DFT results

With Boltzmann equation in r2SCAN+rVV10, we obtain for MgCdSe2 [Pna21] (temperature: 300) a r2SCAN BTE lattice thermal conductivity at room temperature, averaged over x, y and z of 4.19 W/m-K, a smallest eigenvalue of the κL tensor at room temperature (r2SCAN-BTE) of 3.86 W/m-K, an anisotropy factor κ_lat(max)/κ_lat(min) at room temperature from the BTE with the r2SCAN meta-GGA of 1.20, an average phonon linewidth-to-frequency ratio at room temperature from the Boltzmann transport equation with r2SCAN of 1.20 % and a r2SCAN BTE coherent share of κ_lat at room temperature of 2.37 %.